DFT results

With a model fitted to full electron-phonon transport (PBEsol, on bands fitted to HSE06's), we obtain for chalcopyrite copper aluminium disulphide in I-42d, tetragonal (carriers: electrons) a maximum n-type power factor (direction-averaged, from a model fitted to full matrix elements) of 9.0 μW/(cm K²).